First-principles data

Crystal  Space group  System  Functional  Remark  Result
HfCrP  -  film, in (001) orientation,, about 8 Å thick  PBEsol+DMFT  -  Sommerfeld parameter γ 7.038 mJ/(mol K²)
ZrPd12Cu6  R-3  -  r²SCAN  -  hull distance 41 meV atom⁻¹; cohesive energy of the solid 4.35 eV atom⁻¹; density of states at the Fermi level 0.41 per eV per atom; unrenormalised electronic heat capacity coefficient 18.2 mJ/(mol K²); density 10.74 g/cm3
TaMoS2Te2  P3m1  -  PBEsol+DMFT  -  Sommerfeld parameter γ 14.562 mJ/(mol K²)
KNdGeS4  P2_1  -  r²SCAN+rVV10  -  heat capacity Cv at 50 K 52.5 J/(mol K); heat capacity Cv at 100 K 102.2 J/(mol K); heat capacity Cv at 200 K 144.9 J/(mol K); heat capacity Cv at 298 K 159.6 J/(mol K); heat capacity Cv at 600 K 170.8 J/(mol K); heat capacity Cv at 1000 K 172.9 J/(mol K)
Ba3Ir(CN)3  P6_3/m  -  r²SCAN  -  phonon entropy at 50 K 45 J/(mol K); phonon entropy at 100 K 112 J/(mol K); phonon entropy at 200 K 210 J/(mol K); phonon entropy at 298 K 281 J/(mol K); phonon entropy at 600 K 426 J/(mol K); phonon entropy at 1000 K 543 J/(mol K)
SnTaO4  C2/c  -  PET-MAD, harmonic, at constant volume, on a structure that the potential relaxed and DFT didn't  -  constant-volume heat capacity CV at 298 K (MLIP, harmonic approximation) 116.4 J/(mol K)
La3Pd2In9  Immm  -  r²SCAN  -  hull distance 31 meV atom⁻¹; cohesive energy of the solid 3.61 eV atom⁻¹; density of states at the Fermi level 0.36 per eV per atom; unrenormalised electronic heat capacity coefficient 11.9 mJ/(mol K²); density 7.94 g/cm3
Sc3Cu4Ga2  P-3m1  -  r²SCAN  -  hull distance 86 meV atom⁻¹; cohesive energy of the solid 4.07 eV atom⁻¹; density of states at the Fermi level 0.33 per eV per atom; unrenormalised electronic heat capacity coefficient 7.11 mJ/(mol K²); density 6.35 g/cm3
CsPdHg3  Pm-3m  -  r²SCAN  -  hull distance 0.0 meV atom⁻¹; cohesive energy of the solid 1.55 eV atom⁻¹; density of states at the Fermi level 0.36 per eV per atom; unrenormalised electronic heat capacity coefficient 4.20 mJ/(mol K²); density 8.94 g/cm3; formation enthalpy with spin-orbit coupling -0.334 eV atom⁻¹
CoMn2S4  C2/m  -  PBEsol+DMFT  not the ground state  Sommerfeld parameter γ 63.000 mJ/(mol K²)
YSc3In4  Pmma  -  r²SCAN  -  hull distance 33 meV atom⁻¹; cohesive energy of the solid 3.76 eV atom⁻¹; density of states at the Fermi level 0.41 per eV per atom; unrenormalised electronic heat capacity coefficient 7.68 mJ/(mol K²); density 6.08 g/cm3
RhPt2Cu8  C2/m  -  r²SCAN  -  hull distance 52 meV atom⁻¹; cohesive energy of the solid 4.43 eV atom⁻¹; density of states at the Fermi level 0.36 per eV per atom; unrenormalised electronic heat capacity coefficient 9.2 mJ/(mol K²); density 12.11 g/cm3; formation enthalpy with spin-orbit coupling -0.061 eV atom⁻¹
CoInSi  P21/m  +1% biaxial strain in the (010) plane  PBEsol+DMFT  -  Sommerfeld parameter γ 4.899 mJ/(mol K²)
FeCo3Pt4  Pmma  -  r²SCAN  -  hull distance 14 meV atom⁻¹; cohesive energy of the solid 5.40 eV atom⁻¹; density of states at the Fermi level 0.44 per eV per atom; unrenormalised electronic heat capacity coefficient 8.32 mJ/(mol K²); density 15.57 g/cm3; formation enthalpy with spin-orbit coupling -0.193 eV atom⁻¹
TiNi3Al2  P-3m1  -  r²SCAN  -  hull distance 11 meV atom⁻¹; cohesive energy of the solid 4.94 eV atom⁻¹; density of states at the Fermi level 0.55 per eV per atom; unrenormalised electronic heat capacity coefficient 7.74 mJ/(mol K²); density 6.28 g/cm3
Sr4CoTaO8  Cmmm  -  r²SCAN+U  -  heat capacity Cv at 50 K 49 J/(mol K); heat capacity Cv at 100 K 133 J/(mol K); heat capacity Cv at 200 K 234 J/(mol K); heat capacity Cv at 298 K 281 J/(mol K); heat capacity Cv at 600 K 328 J/(mol K); heat capacity Cv at 1000 K 342 J/(mol K)
non-crystalline NbSiTiOx (Nb:Si:Ti = 78:15:7)  -  -  r²SCAN+rVV10  a learned potential made the glass; the cells have voids  vibrational entropy at 300 K 2.27 k_B per atom; zero-point vibrational energy 76.1 meV atom⁻¹
SrAgAs  P2_1/m  -  r²SCAN  -  hull distance 49 meV atom⁻¹; cohesive energy of the solid 3.39 eV atom⁻¹; density of states at the Fermi level 0.001 per eV per atom; unrenormalised electronic heat capacity coefficient 0.009 mJ/(mol K²); density 6.28 g/cm3
NiRh6Ir2  P-1  -  r²SCAN  -  hull distance 54 meV atom⁻¹; cohesive energy of the solid 5.69 eV atom⁻¹; density of states at the Fermi level 1.30 per eV per atom; unrenormalised electronic heat capacity coefficient 27.63 mJ/(mol K²); density 14.4 g/cm3; formation enthalpy with spin-orbit coupling 0.027 eV atom⁻¹
LaRuIn  P-62m  -  PBEsol+DMFT  -  Sommerfeld parameter γ 7.032 mJ/(mol K²)
MnTi4S8  C2/m  -  r²SCAN  -  hull distance 27 meV atom⁻¹; cohesive energy of the solid 4.99 eV atom⁻¹; density of states at the Fermi level 0.30 per eV per atom; unrenormalised electronic heat capacity coefficient 9.2 mJ/(mol K²); density 3.38 g/cm3
TaPd4Cu3  I4/mmm  -  r²SCAN  -  hull distance 44 meV atom⁻¹; cohesive energy of the solid 4.75 eV atom⁻¹; density of states at the Fermi level 0.46 per eV per atom; unrenormalised electronic heat capacity coefficient 8.64 mJ/(mol K²); density 11.84 g/cm3; formation enthalpy with spin-orbit coupling -0.249 eV atom⁻¹
La2Y2Si2O  I4/mmm  -  r²SCAN  -  hull distance 0.0 meV atom⁻¹; cohesive energy of the solid 5.52 eV atom⁻¹; density of states at the Fermi level 0.43 per eV per atom; unrenormalised electronic heat capacity coefficient 7.14 mJ/(mol K²); density 5.16 g/cm3
Co2AuS4  Fd-3m  -  r²SCAN  -  hull distance 66 meV atom⁻¹; cohesive energy of the solid 3.91 eV atom⁻¹; density of states at the Fermi level 0.46 per eV per atom; unrenormalised electronic heat capacity coefficient 7.63 mJ/(mol K²); density 6.52 g/cm3; formation enthalpy with spin-orbit coupling -0.389 eV atom⁻¹